DFT results

As measured, unstrained ZnO (wurtzite, P63mc) has an electron mass of 0.28 m_e (isotropic).
Q: What does r2SCAN meta-GGA give for wurtzite zinc oxide (+2.25% biaxial (0001) strain at constant perpendicular cell length)?
A: The mean electron effective mass is 0.18 electron masses.

Task: estimate the PBEsol+D3(BJ) result for a sheet of Ge2CO2 (I-4m2) (1 layer).
Answer: mean electron effective mass 0.33 electron masses

Q: What does r2SCAN+rVV10 give for Cs2PbSnBr6 (Fm-3m)?
A: The mean electron effective mass is 0.25 electron masses.

Q: What does r2SCAN meta-GGA give for wurtzite aluminum nitride (P63mc) (+1.5% isotropic strain within the (0001) plane)?
A: The mean electron effective mass is 0.30 electron masses.